{"formula": "shirokshinite (KNaMg2Si4O10F2)", "case": "-4.5% strain along [100], no Poisson relaxation", "xc": "DFT (PBEsol)", "static relative permittivity": 6.2}
{"formula": "W2NCl8", "sg": "P-1", "xc": "hybrid DFT (HSE06)", "maximum absolute local magnetic moment on W (atomic-sphere integration) [Bohr magnetons]": 0.22, "maximum absolute local magnetic moment on N (atomic-sphere integration) [Bohr magnetons]": 0.14}
{"formula": "silver hexafluorogermanate", "sg": "P21/c", "case": "mobile electrons", "xc": "HSE06+SOC", "thermopower at room temperature for a doping level of 1e+18 cm⁻³ [μV K⁻¹]": -412, "thermopower at room temperature for a doping level of 1e+19 cm⁻³ [μV K⁻¹]": -221, "thermopower at room temperature for a doping level of 1e+20 cm⁻³ [μV K⁻¹]": -73}
{"formula": "Al2S3", "sg": "I41/amd", "case": "(112) surface, ending in half a plane of AlS2 over AlS2 and S, from the bulk band edges", "xc": "DFT (r2SCAN)", "surface electron affinity χ [eV]": 4.42}